First-principles data

bilayer with PtTeSe on top of MoSSe / r2SCAN+rVV10 with HSE06 band edges (remark: this method failed a lab check: barrier for holes) / valence band lineup (MoSSe measured from PtTeSe): -0.00309 eV
bilayer with ZrS2 on top of W0.5Mo0.5Se2 / r2SCAN+rVV10 with HSE06 band edges (remark: this method failed a lab check: barrier for holes) / valence band lineup (W0.5Mo0.5Se2 measured from ZrS2): 1.48 eV
bilayer with MoSeTe on top of WSTe / r2SCAN+rVV10 with HSE06 band edges (remark: this method failed a lab check: barrier for holes) / valence band lineup (WSTe measured from MoSeTe): 0.362 eV
bilayer with WSe2 on top of PtSe2 / r2SCAN+rVV10 with HSE06 band edges (remark: this method failed a lab check: barrier for holes) / valence band lineup (PtSe2 measured from WSe2): -0.544 eV